Calculated properties

crystal; space group; functional; D(EF) [per eV per atom]
In6GaSn; No. 2; r2SCAN meta-GGA; 0.42
Ca2Pd3Au3; No. 47; r2SCAN meta-GGA; 0.16
RhIrIn4; No. 123; r2SCAN meta-GGA; 0.44
EuTl3; Pm-3m; r2SCAN meta-GGA; 0.75
Nb2Mo4Al3C3; No. 15; r2SCAN meta-GGA; 0.63
Mg2Pd8Sb; No. 12; r2SCAN meta-GGA; 0.36
BaSrMgZn; No. 99; r2SCAN meta-GGA; 0.68
Nb3MoSe8; No. 6; r2SCAN+rVV10; 0.14
Sc8Ge3BiTe4; No. 166; r2SCAN meta-GGA; 0.21
YScGaAl; No. 216; r2SCAN meta-GGA; 0.41
Y10In3Te3; P-62m; r2SCAN meta-GGA; 0.45
Mg2Pt3Cu; Cmmm; r2SCAN meta-GGA; 0.28
ScFe4Sn; F-43m; r2SCAN meta-GGA; 1.24
YNiZn2; No. 63; r2SCAN meta-GGA; 0.49
Ti3GaC; C2/m; r2SCAN meta-GGA; 0.67
ZrIr3Al2; No. 123; r2SCAN meta-GGA; 0.27